DFT results

Q: What does r2SCAN give for ZnAu [P-6m2]?
A: The unit-cell volume (Z = 1) is 36.68 Å³.

Task: estimate the r2SCAN result for ZrRuAl [Cmcm].
Answer: unit-cell volume (Z = 4) 205.7 Å³ and volume per atom 17.14 Å³

Q: What does PBEsol give for rock-salt HfB [Fm-3m]?
A: The unit-cell volume (Z = 4) is 110.2 Å³.

Q: What does HSE06 give for Ni2PdGe4 [R-3m]?
A: The unit-cell volume (hexagonal axes, 21 atoms) is 317.1 Å³ and the volume per atom is 15.10 Å³.

Task: estimate the PBEsol result for TaYMgSrO6 [F-43m].
Answer: unit-cell volume 486.4 Å³ and number of formula units Z 4

Task: estimate the r²SCAN+rVV10 result for LiSCN [C2/m].
Answer: unit-cell volume (Z = 4) 271.0 Å³

Task: estimate the r2SCAN result for Pb5SSe3Te [R3m].
Answer: unit-cell volume (hexagonal axes) 896.5 Å³, number of formula units Z 3 and volume per atom 29.88 Å³

Task: estimate the PBEsol result for InSn2AgTe4 [P2/m].
Answer: unit-cell volume 224.9 Å³ and number of atoms in the cell 8

Task: estimate the r²SCAN+rVV10 result for NaMn2AsTe [I4mm].
Answer: unit-cell volume (Z = 2) 241.1 Å³

Task: estimate the BEEF-vdW result for Pb3Ge5 [Pmm2].
Answer: unit-cell volume (8 atoms) 253.8 Å³ and volume per atom 31.73 Å³

Q: What does LDA give for tantalum tetratelluride [P4/mcc]?
A: The unit-cell volume is 277.5 Å³, the number of atoms in the cell is 10 and the volume per atom is 27.75 Å³.

Task: estimate the r²SCAN+SOC result for TaNb2W2Ru [Cmmm].
Answer: unit-cell volume (12 atoms) 197.2 Å³

Q: What does r2SCAN give for HfSc5Ru8In2 [P2/m]?
A: The unit-cell volume (16 atoms) is 261.9 Å³ and the volume per atom is 16.37 Å³.

Q: What does r2SCAN give for Ir2CoGe4 [C2/m]?
A: The unit-cell volume (Z = 2) is 212.7 Å³ and the volume per atom is 15.19 Å³.

Q: What does r²SCAN+rVV10 give for Al2InP3 [Cmc21]?
A: The unit-cell volume (Z = 4) is 525.8 Å³.

Task: estimate the r2SCAN result for W7Mo2Ge [R-3m].
Answer: unit-cell volume (hexagonal axes, Z = 3) 469.8 Å³

Task: estimate the r2SCAN result for YGeSi [Cmcm].
Answer: unit-cell volume 250.8 Å³, number of formula units Z 4 and volume per atom 20.90 Å³

Task: estimate the r²SCAN+U result for U2Cm3O10 [Cm].
Answer: unit-cell volume (30 atoms) 402.9 Å³

Q: What does r2SCAN give for In3Rh2Lu3 [P-62m]?
A: The unit-cell volume is 172.0 Å³ and the number of formula units Z is 1.

Task: estimate the PET-OMAD-S (machine-learned potential) result for InB2As3 [I-4m2].
Answer: unit-cell volume 211.7 Å³ and number of formula units Z 2

Task: estimate the PET-OMat-S (machine-learned potential) result for Mo3GeSi5 [Cm].
Answer: unit-cell volume 249.3 Å³ and number of atoms in the cell 18

Task: estimate the r2SCAN result for Ta3NbC4 [R-3m].
Answer: unit-cell volume (hexagonal axes, 24 atoms) 267.6 Å³

Q: What does PET-OMat-S (machine-learned potential) give for ordered Zr0.5Ti0.5Si [Pmc21]?
A: The unit-cell volume is 131.6 Å³, the number of atoms in the cell is 8 and the volume per atom is 16.46 Å³.

Task: estimate the r2SCAN result for Mg2K2Si2O7 [P-31m].
Answer: unit-cell volume (13 atoms) 147.3 Å³